Simulation summary

r²SCAN gives the Mg-Ir-In compound Mg3IrIn [P21/m, #11] (remark: metallic, and in good metals electrons carry most of the heat) a Pugh's ductility index (B/G) of 2.81, a longitudinal sound velocity of 4.01 km/s, a shear wave velocity of 1.97 km/s, a vm of 2.22 km/s, a Debye temperature of 250 K and a minimum lattice thermal conductivity κ_min of 0.64 W/(m·K).
r²SCAN+rVV10 gives Ba2AtBr3 [P-4m2, #115] an electron occupation of the 5p subshell per barium atom of 6.0, a band center ε_5p − E_VBM of occupied Ba states of -12.10 eV, an electron occupation of the 6p subshell per astatine atom of 5.7, a band center ε_6p − E_VBM of occupied At states of -1.01 eV, an electron occupation of the 4p subshell per bromine atom of 5.8 and a band center ε_4p − E_VBM of occupied Br states of -1.89 eV.
r²SCAN+rVV10 predicts that Cs2NpO4 [I4/mmm] has an enthalpy of formation of -2.75 eV/atom. Measurements on it find a formation enthalpy of -1788.1 kJ/mol (298.15 K).
MS-B86bl gives the Sc-Li-Ag compound Sc4LiAg3 [P4/mmm, #123] an enthalpy of formation of -0.23 eV/atom.
r²SCAN gives BaSrZrO4 [I4mm] a main Raman peak position of 570 cm⁻¹, an area fraction of the most intense Raman line in per cent of 47, an absolute Raman efficiency of the dominant peak of 42 ×10⁻⁹ per cm per sr, a total Raman efficiency S_tot of 89 ×10⁻⁹ per cm per sr and an average high-frequency dielectric constant ε∞ of 4.03.
HSE06 predicts that CdMnSe2 (cadmium manganese selenide) [Cm, #8] has a magnetization M of 0.00 μ_B/atom.
r²SCAN+rVV10 shifted to the HSE06 gap gives C6O3N6 [P63/m, #176] a direct absorption onset at α = 1 μm⁻¹ of 3.68 eV, a theoretical absorption onset energy minus bandgap of 0.13 eV, a direct absorption onset at α = 10 μm⁻¹ of 4.08 eV, an α at 589 nm (direct transitions only) of 0.00 per μm and a theoretical maximum power conversion efficiency of a 0.5 μm thick solar cell from direct absorption of 0.6 %.
PBEsol predicts that Ge incorporated on the Ga sublattice in Ag-Zn-Ga compound AgZnGa [P3m1, #156] (1 in 9) (remark: doubtful) has a substitution energy E_sub of 0.34 eV.
PBEsol predicts that Ba2TiSi2O8 [P4bm] has a density of 4.47 g/cm3 and a formation energy with respect to competing phases of -7 meV/atom. Experiment gives it a density of 4.446 g/cm³ (fresnoite, tetragonal, single crystal).
r²SCAN+rVV10 gives InSnSb (indium tin antimonide) [Cm, #8] a Bader volume averaged over In sites of 24.2 Å3, a Bader volume averaged over Sn sites of 27.0 Å3 and a Bader volume averaged over Sb sites of 30.9 Å3.
r²SCAN+U predicts that β-CaCr2O4 has a one-dimensional r.m.s. amplitude of vibration of calcium atoms at 298 K of 0.065 angstrom, a one-dimensional r.m.s. amplitude of vibration of chromium atoms at 298 K of 0.052 angstrom and a one-dimensional r.m.s. amplitude of vibration of oxygen atoms at 298 K of 0.064 angstrom.
HSE06, as a correction to r²SCAN+rVV10 gives a (0001)-oriented surface of corundum (Al2O3) (remark: about 0.6 eV more on a face of like energy) a surface ionization energy (HSE06) of 7.39 eV and a surface electron affinity (EA) from the HSE06 hybrid functional of -0.77 eV. In experiments on Al2O3 (phase not stated), the surface electron affinity is 1.92 eV.